Calculated properties

Task: estimate the DSH result for MgCd3Zn2S6 (P3m1).
Answer: computed energy gap 3.0 eV

Task: estimate the LDA result for MgPd5 (Cmmm).
Answer: atomic volume 14 Å^3/atom

Task: estimate the r2SCAN result for Sc5Ru4In (P4/mmm).
Answer: shear modulus 54.9 GPa, Young's modulus 143 GPa, Poisson's ratio σ 0.31, mass per unit volume 7.05 g/cm3, bulk modulus 122 GPa and A^U 0.29

Q: What does r2SCAN give for RbNpF5 (C2/c)?
A: The electron DOS mass m_de is 38 m0, the effective density of states for electrons at T = 300 K is 6e+21 per cm³, the energy difference from the first conduction band to the next with the same spin is 0.06 eV, the hole DOS effective mass is 36 m0, the N_V (300 K) is 5.5e+21 per cm³ and the E(VB) − E(VB−1) in the spin channel of the valence-band maximum is 0.19 eV.

Q: What does r2SCAN give for LiBSe2 (I-42d)?
A: The enthalpy of formation is -0.7 eV per atom.

Task: estimate the r2SCAN result for CaMnPa2O8 (Cmmm).
Answer: first-neighbor distance r(Mn–O) 1.93 Å, first-neighbor distance r(Pa–O) 2.11 Å and first-neighbor distance r(Ca–O) 2.19 Å

Task: estimate the r2SCAN result for MgCoGa4 (Pmma).
Answer: free-carrier plasma energy without interband screening 4.06 eV, minimum unscreened plasma energy over polarizations 3.50 eV, first (lowest) plasmon energy 14.72 eV, solar-weighted absorptance of an optically thick sample 40 %, luminous transmittance T_lum for a 10 nm thin film 12 % and spectral extent of optical hyperbolicity 0.00 eV

Task: estimate the HSE06 result for Ca2YPaO6 (R3).
Answer: computed smallest direct gap 5.50 eV, computed fundamental gap including spin–orbit effects 5.21 eV and computed lowest direct bandgap including spin-orbit interaction 5.28 eV

Task: estimate the PBEsol result for Sc3Pd2Ga4 (P-6).
Answer: enthalpy of formation -0.8 eV per atom

Q: What does r2SCAN give for BaAuAl2 (R-3m)?
A: The density of states at the Fermi level with spin-orbit coupling is 0.42 per eV per atom.

Task: estimate the LDA result for the (11-20) SrCa2Te3 surface (P-3m1) (13.6 Å thick layer) (remark: doubtful: it includes the strain energy of another functional's geometry).
Answer: specific surface energy 0.8 J/m^2

Task: estimate the r²SCAN+U result for Cs2SrPuCl6 (Pmmn).
Answer: net magnetic moment μ 0.6 μB per atom

Q: What does r2SCAN give for TaV2Sn (P4/mmm)?
A: The magnitude of the V spin magnetic moment with spin-orbit coupling is 1.40 μ_B.

Q: What does HSE06 give for Ca(N3)2 (Fddd)?
A: The net magnetic moment μ is 0.0 μB per atom.

Q: What does BEEF-vdW give for hexagonal WC (P-6m2)?
A: The mean density of states in a window of roughly ±0.4 eV centred on E_F is 0.162 states/eV per atom.

Q: What does r²SCAN with HSE06 band edges give for crystalline TaTiN2 on a-HfO2, with 4.5 O/nm² at the interface (remark: a learned potential made the glass; doubtful)?
A: The p-type Schottky barrier height is 3.302 eV.

Q: What does r²SCAN+rVV10 give for K5(O2)Br3 (P4/mmm)?
A: The enthalpy of formation is -1.7 eV per atom.

Q: What does r2SCAN give for BaAlGe (P-6m2)?
A: The B_0 is 48 GPa.

Q: What does r2SCAN give for Ba3Mg4Zn4 (Immm)?
A: The free-carrier plasma energy without interband screening is 3.25 eV, the minimum unscreened plasma energy over polarizations is 2.95 eV, the first (lowest) plasmon energy is 9.86 eV, the −ε_1/ε_2 at 633 nm is 0.59, the solar-weighted absorptance of an optically thick sample is 32 % and the luminous transmittance T_lum for a 10 nm thin film is 26 %.

Task: estimate the MACE-MPA-0 (machine-learned potential) result for KBa2O6Br (Fm-3m).
Answer: polycrystalline P-wave velocity 4.787 km/s, speed of sound (shear waves, polycrystal) 2.625 km/s and θ_D from elastic constants 349.8 K

Task: estimate the PBEsol result for InAl2GaAsBi3 (Pm) (P = 3 GPa).
Answer: computed energy gap 0.0 eV

Task: estimate the r²SCAN+DMFT at 600 K with a fixed double counting result for Ta3Mn2GaN (Fd-3m) (double counting: fixed, bands: r2scan, kelvin: 600).
Answer: magnetic-ion share of the DMFT DOS at the gap edge where that share is smaller (0 if gapless or if a wide band sets the gap) 0.00 %

Q: What does MACE-MPA-0 (machine-learned potential) give for the (001) indium arsenide surface (P42/mnm) (10.8 Å thick layer)?
A: The specific surface energy is 0.5 J/m^2.
Experimentally, InAs (F-43m) has a surface energy of 0.43 J/m² (single crystal, (110) face, indentation).

Q: What does r2SCAN give for SrCuIn (C2/m)?
A: The enthalpy of formation is -0.3 eV per atom.